Computed values

| Formula | Space group | Theory | Remark | Result |
|---|---|---|---|---|
| chalcopyrite copper gallium telluride | - | r2SCAN+rVV10 | - | conventional cell volume 431.4 Å³; number of atoms in the cell 16; volume per atom 26.96 Å³ |
| ordered Ge0.375Si0.625 | #8 | PET-MAD-S 1.6 (machine-learned potential) | - | conventional cell volume 336.9 Å³; number of atoms in the cell 16 |
| MnP-type nickel germanide | - | DFT-PBEsol | - | conventional cell volume (Z = 4) 104.7 Å³; volume per atom 13.09 Å³ |
| Fr6S2IBr | #187 | PET-MAD-S 1.6 (machine-learned potential) | - | conventional cell volume 548.7 Å³; number of formula units Z 1 |
| Y2Cu6Be11 | #166 | DFT-PBE | - | conventional cell volume (hexagonal axes) 646.9 Å³; number of atoms in the cell 57 |
| Mg5CdS6 | #12 | DFT-r2SCAN | - | conventional cell volume (24 atoms) 434.9 Å³ |
| PaS2Br | Cmcm | r2SCAN+rVV10 | - | conventional cell volume 386.2 Å³; number of formula units Z 4 |
| Sr2CaAlSi2 | #72 | DFT-r2SCAN | - | conventional cell volume (24 atoms) 683.5 Å³ |
| LaSiP3 | #14 | DFT-r2SCAN | - | conventional cell volume 442.8 Å³; number of formula units Z 4 |
| InGa2P2As | #119 | GFN1-xTB (tight binding) | - | conventional cell volume (12 atoms) 283.8 Å³ |
| Cu2CdSiSe3Te | #8 | PET-OMat-S (machine-learned potential) | - | conventional cell volume (Z = 2) 390.2 Å³ |
| CuPtO2 | #47 | DFT-r2SCAN | - | conventional cell volume (4 atoms) 47.60 Å³ |
| hexagonal diamond silicon | - | modified Tersoff (force field) | - | conventional cell volume (4 atoms) 80.01 Å³ |
| GdTaO4 | P2/c | PET-OMat-S (machine-learned potential) | - | conventional cell volume 155.7 Å³; number of atoms in the cell 12; volume per atom 12.97 Å³ |
| KNaBiNbO6 | #216 | MACE-MPA-0+D3(BJ) (machine-learned potential) | - | conventional cell volume 554.8 Å³; number of formula units Z 4 |
| Ti4CoRh | P4/mmm | DFT-PBEsol | - | conventional cell volume 85.58 Å³; number of atoms in the cell 6 |
| Ti2CuAl | #47 | optB88-vdW | - | conventional cell volume 121.4 Å³; number of atoms in the cell 8 |
| lithium hexafluorotitanate | #136 | SevenNet-l3i5 (machine-learned potential) | - | conventional cell volume 201.9 Å³; number of formula units Z 2 |
| ordered InSb0.25As0.75 | #11 | r2SCAN+rVV10 | - | conventional cell volume (16 atoms) 470.4 Å³; volume per atom 29.40 Å³ |
| scandium monotelluride | #194 | r2SCAN+rVV10 | - | conventional cell volume (8 atoms) 201.2 Å³ |
| yttrium nickel borocarbide | #139 | r2SCAN0 | - | conventional cell volume 126.5 Å³; number of atoms in the cell 12 |
| AsNO | #9 | PET-OMAD-S+D3(BJ) (machine-learned potential) | - | conventional cell volume (12 atoms) 176.5 Å³; volume per atom 14.71 Å³ |
| Tl4CdI6 | #128 | rVV10 | - | conventional cell volume 833.6 Å³; number of formula units Z 2 |
| 3R-WS2 | R3m | DFT (LDA) | - | conventional cell volume (hexagonal axes) 154.0 Å³; number of formula units Z 3; volume per atom 17.11 Å³ |
| tantalum diboride | #65 | PET-OMat-S (machine-learned potential) | - | conventional cell volume 55.29 Å³; number of formula units Z 2 |
| Sc5AsTe4 | #71 | DFT-r2SCAN | - | conventional cell volume 490.1 Å³; number of atoms in the cell 20 |
| Mn2Sn3O8 | #186 | r2SCAN+U | - | conventional cell volume 333.1 Å³; number of formula units Z 2 |
| Mg2La2Li2Si3Ge | #5 | r2SCAN+SOC | - | conventional cell volume 418.3 Å³; number of formula units Z 2 |
| Sn3Ge | #12 | SevenNet-0 (machine-learned potential) | doubtful: it relaxed to a cell whose proportions differ from the given one's by over 8% | conventional cell volume 426.2 Å³; number of formula units Z 4 |
| Ga4AlSb3As2 | #44 | DFT-PBEsol | - | conventional cell volume 524.3 Å³; number of atoms in the cell 20; volume per atom 26.21 Å³ |
| zirconium nickel tin half-Heusler | - | PET-OMAD-S (machine-learned potential) | - | conventional cell volume (Z = 4) 223.4 Å³ |
| MoRu | #187 | DFT-r2SCAN | - | conventional cell volume 29.04 Å³; number of formula units Z 1 |